First-principles data

germanium disulfide(101) slab (space group I-42d, No. 122) | r²SCAN | surface energy σ 0.55 J/m²